DFT results

Task: estimate the BLYP result for substitutional niobium on the tungsten site (Nb(W)) in D019 WCo₃ in P6₃/mmc, #194 (1 out of 6) (remark: doubtful: it includes the strain energy of another functional's geometry).
Answer: substitution energy E_sub -0.33 eV